First-principles data

PBEsol+D3(BJ) predicts that trigonal Mg$_3$Bi$_2$ has a unit cell volume of 130.9 Å³ and a number of atoms in the cell of 5. r2SCAN meta-GGA gives anti-Ruddlesden-Popper Ca$_4$Sb$_2$O [I4/mmm, tetragonal] a unit cell volume (14 atoms) of 357.6 Å³ and a volume per atom of 25.54 Å³. GGA-PBE predicts that cubic HfFe$_5$ [F$\bar{4}$3m, cubic] has a unit cell volume (24 atoms) of 314.4 Å³ and a volume per atom of 13.10 Å³. r2SCAN meta-GGA predicts that monoclinic La$_4$AlSbSe$_2$ [P2/m, monoclinic] has a unit cell volume (Z = 1) of 252.3 Å³. PET-OMat-S (machine-learned potential) gives orthorhombic Cr2AgN [Pmmn] (remark: not the ground state) a unit cell volume of 98.22 Å³ and a number of formula units Z of 2. r2SCAN meta-GGA predicts that tetragonal TaAl$_4$ [I4/m, tetragonal] has a unit cell volume (Z = 2) of 159.8 Å³ and a volume per atom of 15.98 Å³. MACE-MPA-0 (machine-learned potential) predicts that AgTlTe [Pnma] has a unit cell volume (12 atoms) of 353.0 Å³ and a volume per atom of 29.42 Å³. PET-OMat-S (machine-learned potential) predicts that rhombohedral La$_2$Sc$_2$AlN$_5$ [R3m, rhombohedral] has a unit cell volume (hexagonal axes) of 404.0 Å³ and a number of atoms in the cell of 30. GGA-PBE gives hcp Sc [P6$_3$/mmc, hexagonal] a unit cell volume (2 atoms) of 49.28 Å³. r²SCAN+rVV10 predicts that orthorhombic CdBeS$_2$ [Pna2$_1$, orthorhombic] has a unit cell volume (16 atoms) of 302.7 Å³. r²SCAN+rVV10 predicts that rhombohedral RbMnH$_3$ [R$\bar{3}$m, rhombohedral] has a unit cell volume (hexagonal axes, 30 atoms) of 417.0 Å³. r2SCAN meta-GGA gives ScZr4C4O [I4/m] a unit cell volume (20 atoms) of 255.6 Å³. SCAN+rVV10 predicts that Li2BaAsP [I4mm] has a unit cell volume (Z = 2) of 207.3 Å³. rev-vdW-DF2 gives GeICl2 [C2/m] a unit cell volume (16 atoms) of 570.6 Å³ and a volume per atom of 35.66 Å³. GGA-PBE predicts that rock-salt ZrN [Fm-3m] has a unit cell volume of 97.91 Å³, a number of formula units Z of 4 and a volume per atom of 12.24 Å³. GGA-PBEsol predicts that monoclinic CaLaCuAsP [Cm, monoclinic] has a unit cell volume (Z = 6) of 725.2 Å³. r2SCAN meta-GGA gives tetragonal BaAl$_2$Si$_2$ [I4/mmm, tetragonal] a unit cell volume of 230.2 Å³ and a number of atoms in the cell of 10. r²SCAN+U predicts that rhombohedral Y$_4$Co$_3$TiO$_{14}$ [R$\bar{3}$m, rhombohedral] has a unit cell volume (hexagonal axes) of 727.3 Å³ and a number of formula units Z of 3. GGA-PBEsol predicts that monoclinic CoGe has a unit cell volume of 205.2 Å³, a number of formula units Z of 8 and a volume per atom of 12.82 Å³. rVV10 predicts that rhombohedral Sc$_2$CF$_2$ [R$\bar{3}$m, rhombohedral] has a unit cell volume (hexagonal axes) of 199.1 Å³ and a number of atoms in the cell of 15. r²SCAN+rVV10 predicts that rhombohedral Ag$_2$TiBr$_6$ [R$\bar{3}$, rhombohedral] has a unit cell volume (hexagonal axes, 27 atoms) of 722.5 Å³ and a volume per atom of 26.76 Å³. r2SCAN meta-GGA predicts that cubic Gd$_2$Zr$_2$O$_7$ [Fd$\bar{3}$m, cubic] has a unit cell volume (Z = 8) of 1182 Å³. Stillinger-Weber (force field) predicts that monoclinic Cd$_8$Se$_3$STe$_4$ [Pm, monoclinic] has a unit cell volume of 485.3 Å³ and a number of formula units Z of 1. PET-OMAD-S (machine-learned potential) gives Rh2Ag3AuZn6 [I4mm] a unit cell volume (Z = 2) of 347.5 Å³ and a volume per atom of 14.48 Å³. r2SCAN meta-GGA gives hexagonal Ba$_2$Mn$_2$CuP$_3$ [P6$_3$/mmc, hexagonal] a unit cell volume of 368.8 Å³, a number of atoms in the cell of 16 and a volume per atom of 23.05 Å³. r²SCAN+rVV10 gives orthorhombic TiSn$_2$ [Fddd, orthorhombic] a unit cell volume (24 atoms) of 495.4 Å³ and a volume per atom of 20.64 Å³. GGA-PBEsol predicts that Rb3YF6 [I4/mmm] has a unit cell volume (20 atoms) of 466.4 Å³ and a volume per atom of 23.32 Å³. r2SCAN meta-GGA gives orthorhombic PdAu$_5$InSb [Amm2, orthorhombic] a unit cell volume (Z = 2) of 296.0 Å³ and a volume per atom of 18.50 Å³. r2SCAN meta-GGA predicts that monoclinic Zn$_2$Si$_2$As$_3$P [C2, monoclinic] has a unit cell volume of 332.6 Å³, a number of atoms in the cell of 16 and a volume per atom of 20.79 Å³. r2SCAN meta-GGA gives B2NP [P3m1] a unit cell volume (4 atoms) of 35.14 Å³. GGA-PBEsol predicts that L21 TiPd$_2$Al has a unit cell volume (16 atoms) of 235.9 Å³. r2SCAN meta-GGA predicts that tetragonal CdGeN$_2$ [I$\bar{4}$2d, tetragonal] has a unit cell volume (Z = 4) of 208.8 Å³.